Simulation summary

| formula | symmetry | theory | result |
|---|---|---|---|
| Ba2SrPd4Sb3 | P-4m2 | r2SCAN+rVV10 | unscreened plasma energy of free electrons 2.92 eV; least unscreened plasma energy over polarisations 2.21 eV; lowest plasmon 11.93 eV; sunlight absorbed by an opaque piece 55 %; daylight through a 10 nm film 42 %; width of hyperbolic range 0.00 eV |
| CaCu2Ge | P63/mmc | DFT-r2SCAN | unscreened plasma energy of free electrons 5.20 eV; least unscreened plasma energy over polarisations 3.28 eV; lowest plasmon 12.90 eV; plasmonic quality −ε1/ε2 at 633 nm 0.47; sunlight absorbed by an opaque piece 43 %; daylight through a 10 nm film 41 % |
| Ta5AlP2 | I4/mcm | DFT-r2SCAN | unscreened plasma energy of free electrons 4.27 eV; least unscreened plasma energy over polarisations 4.21 eV; lowest plasmon 21.20 eV; sunlight absorbed by an opaque piece 42 %; daylight through a 10 nm film 20 %; width of hyperbolic range 0.00 eV |
| Nb3W2B6 | Cmmm | DFT-r2SCAN | unscreened plasma energy of free electrons 5.47 eV; least unscreened plasma energy over polarisations 4.70 eV; lowest plasmon 23.93 eV; plasmonic quality −ε1/ε2 at 633 nm 0.23; sunlight absorbed by an opaque piece 36 %; daylight through a 10 nm film 27 % |